Simulation summary

MoTe3S8 (R-3m) was studied in HISS (remark: another spin order may be lower), where its magnetic moment per formula unit equals 2.00 μB. Within DFT-r2SCAN, Cu2CdSiSe4 (Pmn21) is found to have a magnetic moment per formula unit of 0.00 μB. Within DFT-r2SCAN, tetragonal Ba4Cu2OSe2F4 (P-4m2) is found to have a magnetic moment of 0.00 μB/formula unit. Within DFT-r2SCAN, hexagonal TaAlB4 (P6/mmm) is found to have a magnetic moment of 0.00 μB/formula unit. Within DFT-r2SCAN, Na3AgIn2 (Fd-3m) is found to have a magnetic moment of 0.00 μB/formula unit. cubic Ca3VO4 (Pm-3m) was studied in RPBE+U, where its magnetic moment per formula unit equals 0.00 μB. Mn2Fe3Ga3 (C2/m) was studied in DFT-r2SCAN, where its total magnetic moment equals 0.00 μB/formula unit. KTlBr2 (R-3m) was studied in r²SCAN+rVV10, where its total magnetic moment per formula unit equals 0.00 Bohr magnetons.